{"formula": "Sn2Pd3Sc", "sg": "Cmmm, No. 65", "xc": "DFT (r2SCAN)", "E_above_hull [meV per atom]": 124, "cohesive energy per atom [eV atom⁻¹]": 4.44, "DOS(EF) [per eV per atom]": 0.40, "unrenormalized Sommerfeld coefficient γ0 [mJ/(mol K²)]": 5.64, "ρ [g cm⁻³]": 9.21, "ΔEf with SOC [eV atom⁻¹]": -0.629}
{"formula": "Zr4CAs2N", "sg": "P-3m1, No. 164", "xc": "DFT (r2SCAN)", "E_above_hull [meV per atom]": 92, "cohesive energy per atom [eV atom⁻¹]": 6.45, "DOS(EF) [per eV per atom]": 0.37, "unrenormalized Sommerfeld coefficient γ0 [mJ/(mol K²)]": 6.96, "ρ [g cm⁻³]": 6.94}
{"formula": "Mn6ZrGe6", "sg": "Immm, No. 71", "xc": "DFT (r2SCAN)", "E_above_hull [meV per atom]": 21, "cohesive energy per atom [eV atom⁻¹]": 3.98, "DOS(EF) [per eV per atom]": 0.35, "unrenormalized Sommerfeld coefficient γ0 [mJ/(mol K²)]": 10.8, "ρ [g cm⁻³]": 7.69}
{"formula": "MnNb4Ta3", "sg": "P4/mmm, No. 123", "xc": "DFT (r2SCAN)", "E_above_hull [meV per atom]": 69, "cohesive energy per atom [eV atom⁻¹]": 6.57, "DOS(EF) [per eV per atom]": 1.17, "unrenormalized Sommerfeld coefficient γ0 [mJ/(mol K²)]": 22.16, "ρ [g cm⁻³]": 11.54, "ΔEf with SOC [eV atom⁻¹]": 0.031}